First-principles data

Q: What does r2SCAN+rVV10 give for orthorhombic LiKCsI$_{3}$ (Cmcm)?
A: The EFG tensor eigenvalue V$_{zz}$ for Cs is 0.58 ×10²¹ V/m², the cesium electric field gradient (EFG) asymmetry parameter is 0.71, the absolute value of the nuclear quadrupole coupling constant of cesium is 0.048 MHz, the highest Cs NQR frequency is 0.010 MHz, the EFG tensor eigenvalue V$_{zz}$ for K is -0.47 ×10²¹ V/m² and the potassium electric field gradient (EFG) asymmetry parameter is 0.33.

Task: estimate the r2SCAN+rVV10 result for a V$_{5}$Si$_{3}$(100) [I4/mcm]/MgO(100) [Fm$\bar{3}$m] stack.
Answer: closest atomic contact across the interface 2.15 Å and dipole-induced potential shift at the interface 2.13 eV

Q: What does r2SCAN give for orthorhombic Sn$_{2}$Ni$_{2}$Sr (Fddd)?
A: The Sr 4d PDOS at E$_{F}$ (states/eV/Sr atom) is 0.45, the Ni 3d PDOS at E$_{F}$ (states/eV/Ni atom) is 0.65, the Sn 5s PDOS at E$_{F}$ (states/eV/Sn atom) is 0.051 and the Sn 5p PDOS at E$_{F}$ (states/eV/Sn atom) is 0.48.

Q: What does r2SCAN give for TaO2 (I41/a)?
A: The mean atoms-in-molecules (AIM) charge on Ta is 2.57 e and the mean atoms-in-molecules (AIM) charge on O is -1.28 e.